Computed values

According to PBEsol+DMFT, the (110) surface of Ti5S4 (space group I4/m) (13.2 Å film) has an electronic heat capacity coefficient γ of 14.238 mJ/(mol K²).

According to PBEsol+DMFT, WTi2IrO8 (space group Cmm2) (+1.5% uniaxial strain along [001]) has an electronic heat capacity coefficient γ of 8.03 mJ/(mol K²).

At the r²SCAN level, tetragonal ZnPt2ScCa (space group I-4m2) shows an energy above hull of 68 meV/atom, a cohesive energy of 4.77 eV/atom, a states at Fermi level of 0.41 per eV per atom, an unenhanced Sommerfeld coefficient of 4.85 mJ/(mol K²), a density of 8.91 g/cm³ and a formation energy with spin-orbit coupling of -0.952 eV/atom.

According to PBEsol+DMFT, tetragonal IrRu2Si3 (1 1 0) (space group P4/mmm) (4.2-Å-thick slab) has an electronic heat capacity coefficient γ of 9.300 mJ/(mol K²).

At the r2SCAN+rVV10 level, non-crystalline Se0.62Sb0.2Ge0.18 (remark: a learned potential made the glass) shows a vibrational entropy at 300 K of 5.09 k_B per atom and a zero-point energy of 25.3 meV/atom.

According to r²SCAN, rhombohedral PuLaN2 (space group R-3m) has a cohesive energy of 5.73 eV/atom, a states at Fermi level of 0.44 per eV per atom, an unenhanced Sommerfeld coefficient of 4.16 mJ/(mol K²), a density of 10.28 g/cm³ and a formation energy with spin-orbit coupling of -1.575 eV/atom.

At the r²SCAN level, orthorhombic NiCu2S4 (space group Imma) shows an energy above hull of 89 meV/atom, a cohesive energy of 3.73 eV/atom, a states at Fermi level of 0.60 per eV per atom, an unenhanced Sommerfeld coefficient of 10.01 mJ/(mol K²) and a density of 4.66 g/cm³.

According to r2SCAN, harmonic, at constant volume, monoclinic dinickel germanide (Ni2Ge) (space group P21/m) has a harmonic heat capacity at 298 K by r2SCAN of 69.3 J/(mol K).